La5Si3N9 in Cmce by r²SCAN -> volume of the conventional unit cell (136 atoms) 1957 Å³
Zr3GeO8 in P-43m by MACE-MPA-0 (machine-learned potential) -> volume of the conventional unit cell (12 atoms) 134.9 Å³
InGaSeTe in R3m by LDA -> unit cell volume (hexagonal axes) 688.5 Å³, number of atoms in the cell 24
VIr3 in P63/mmc by vdW-DF3-opt2 -> volume of the conventional unit cell 110.4 Å³, number of formula units Z 2
TiZrSe2Te2 in P2/m by r²SCAN+D3(BJ) -> cell volume 159.7 Å³, number of formula units Z 1
SnAlSrH in P3m1 by PBEsol -> conventional cell volume 85.81 Å³, number of atoms in the cell 4
GaYO2Te in P4mm by HSE06 -> volume of the conventional unit cell 90.20 Å³, number of atoms in the cell 5
ZnRbP in P6_3/mmc by PBEsol -> cell volume 152.8 Å³, number of atoms in the cell 6
ScLiBr4 in P2/m by optB88-vdW -> volume of the conventional unit cell 163.7 Å³, number of formula units Z 1
Zn5BeSSe5 in Pm by r²SCAN -> volume of the conventional unit cell (12 atoms) 255.0 Å³
Ta32PbBa7O88 in P312 by r²SCAN -> unit cell volume (Z = 1) 1718 Å³
AlBa3N3 in P6_3/m by PET-OMat-S (machine-learned potential) -> conventional cell volume (14 atoms) 333.2 Å³
Ga2AgS3Br in Cm by PET-MAD-S 1.6 (machine-learned potential) -> cell volume V (14 atoms) 334.7 Å³
BiMgCsBr6 in P312 by AM05 (remark: doubtful: it relaxed to a cell whose proportions differ from the given one's by over 8%) -> cell volume V 344.8 Å³, number of atoms in the cell 9
Sn2Ag2Te3 in R-3m by r²SCAN+rVV10 -> volume of the unit cell (hexagonal axes, 21 atoms) 597.4 Å³
HfNi3 in Pm-3m by r²SCAN -> unit cell volume 50.45 Å³, number of atoms in the cell 4
Zn5La2NaBr2 in R-3m by r²SCAN -> volume of the conventional unit cell (hexagonal axes, 30 atoms) 684.6 Å³
Hf2ReRu3Si2 in Pn-3m by PBE -> conventional cell volume (16 atoms) 240.0 Å³, volume per atom 15.00 Å³
Ga4As3N in Pm-3m by PBEsol -> cell volume 134.0 Å³, number of atoms in the cell 8
AuPt in P4/mmm by PBEsol -> cell volume (2 atoms) 31.89 Å³
ScPt8 in I4/mmm by r²SCAN+SOC -> unit cell volume 278.5 Å³, number of formula units Z 2, volume per atom 15.47 Å³
SrTiC in Cmme by r²SCAN -> cell volume 942.5 Å³, number of formula units Z 12
CaNaP in Pnma by PBEsol -> cell volume V (12 atoms) 288.7 Å³
In4P3Cl3 in Cm by LDA -> cell volume V (20 atoms) 484.2 Å³
Ca4SrBaP4 in C2/m by HSE06 -> unit-cell volume 596.1 Å³, number of atoms in the cell 20
AuRuBa2 in R3m by r²SCAN -> conventional cell volume (hexagonal axes, Z = 3) 468.5 Å³, volume per atom 39.04 Å³
Zn6K2O7 in P4_2/mnm by r²SCAN -> conventional cell volume (Z = 2) 389.7 Å³
Zn2NiRh in P4/mmm by HSE06 -> unit cell volume 50.72 Å³, number of formula units Z 1, volume per atom 12.68 Å³
AlCo3WMo2Ge2 in Pm by PBEsol -> unit-cell volume (9 atoms) 117.8 Å³, volume per atom 13.09 Å³
ZnCdTe2 in P-4m2 by PET-MAD-S 1.6 (machine-learned potential) -> unit cell volume (4 atoms) 126.8 Å³
CaTiO3 in R-3 by MACE-MPA-0 (machine-learned potential) -> unit-cell volume (hexagonal axes, 30 atoms) 373.2 Å³, volume per atom 12.44 Å³
La2AsS in P4/mmm by HSE06 -> volume of the conventional unit cell (4 atoms) 109.4 Å³